DFT results

compound	symmetry	method	formation energy from the elements [eV per atom]
trigonal Fe3Co3Pt4	P3m1, No. 156	MACE-MPA-0 (machine-learned potential)	0.0